| Compound | Symmetry | System | measured | Method | Remark | ΔH_f [eV per atom] |
|---|---|---|---|---|---|---|
| Sc2NbB6 | P6/mmm | - | - | r²SCAN | - | -1.0 |
| ordered Ta0.5Nb0.5S2 | No. 156 | m/n superlattice, m = 2, n = 2 | - | optB86b-vdW | doubtful: it includes the strain energy of another functional's geometry | -1.2 |
| C12H10Cl2ZnN2O4 | P-1 | - | - | LDA | doubtful: it includes the strain energy of another functional's geometry | -0.5 |
| ordered Sr0.5Ca0.5S | No. 166 | - | - | LDA | - | -2.3 |
| Hf-Pd compound HfPd2 | No. 191 | - | - | N12 | - | -0.5 |
| Co-Os-Ir compound Co3OsIr2 | No. 38 | - | - | r²SCAN | - | 0.1 |
| Nb2P4O15 | P-1 | - | - | r²SCAN | - | -2.5 |
| antifluorite Li2Se | Fm-3m | - | formation enthalpy = -434.1 kJ/mol, or -1.4997 eV/atom (298.15 K) | revPBE+D3 | - | -1.3 |
| Ti-Ag-Zn compound TiAg3Zn4 | No. 123 | - | - | r²SCAN | - | -0.1 |
| CaZnFe(AsO4)2(O2) | P-1 | - | - | r²SCAN+U | - | -1.7 |
| cesium scandium neptunium selenide Cs3Sc2NpSe6 | No. 12 | - | - | r²SCAN+rVV10 | - | -1.8 |
| TlScSeS | No. 160 | - | - | r²SCAN+rVV10 | - | -1.5 |